First-principles data

PBEsol on HSE06 bands run on pyrite-type SnO₂ (space group Pa3̄), electron carriers finished: density of states mass of all valleys at 300 K = 0.19 m_e, effective density of states at 300 K = 0.21 ×10¹⁹ per cm³, modelled Seebeck coefficient at 1e18 per cm3 at 300 K = -250 μV/K, modelled highest power factor at 300 K = 3.2 μW/(cm K²), electronic permittivity = 4.70, static permittivity = 24.8
PBEsol on HSE06 bands + spin-orbit coupling run on GaAl₃P₄ (space group P4̄3m), hole carriers finished: density of states mass of all valleys at 300 K = 1.4 m_e, effective density of states at 300 K = 4.1 ×10¹⁹ per cm³, modelled Seebeck coefficient at 1e18 per cm3 at 300 K = 500 μV/K, modelled highest power factor at 300 K = 26 μW/(cm K²), electronic permittivity = 7.80, static permittivity = 10.0
PBEsol on HSE06 bands run on B1 YN, electron carriers (remark: The power factor isn't converged with the carriers' mesh of wavevectors) finished: density of states mass of all valleys at 300 K = 0.67 m_e, effective density of states at 300 K = 1.4 ×10¹⁹ per cm³, modelled Seebeck coefficient at 1e18 per cm3 at 300 K = -390 μV/K, modelled highest power factor at 300 K = 35 μW/(cm K²), electronic permittivity = 9.50, static permittivity = 85.8